Simulation summary

At the WC level, Sr<sub>2</sub>CoVO<sub>6</sub> (space group #225) shows a unit cell volume of 431.2 Å³ and a number of atoms in the cell of 40.
At the PET-OMat-S (machine-learned potential) level, GaAlAsSb (space group #26) shows a unit cell volume of 214.6 Å³, a number of formula units Z of 2 and a volume per atom of 26.82 Å³.
According to r2SCAN, GdPt<sub>2</sub>Be (space group #62) has a unit-cell volume of 261.9 Å³ and a number of formula units Z of 4.
At the PET-MAD-S 1.6 (machine-learned potential) level, Sn<sub>2</sub>PbGeSeTe<sub>3</sub> (space group #6) shows a conventional cell volume (16 atoms) of 507.8 Å³.
According to r2SCAN, PbReO<sub>4</sub>Cl (space group #31) has a unit cell volume of 243.9 Å³, a number of formula units Z of 2 and a volume per atom of 17.42 Å³.
At the rev-vdW-DF2 level, boron monosulfide (BS) (space group #164) shows a unit cell volume (4 atoms) of 55.18 Å³ and a volume per atom of 13.79 Å³.
According to BLYP, YPt<sub>2</sub>Al<sub>3</sub> (space group #191) has a unit cell volume of 111.6 Å³ and a number of atoms in the cell of 6.
According to rev-vdW-DF2, r-boron nitride has a conventional cell volume (hexagonal axes) of 53.41 Å³ and a number of atoms in the cell of 6.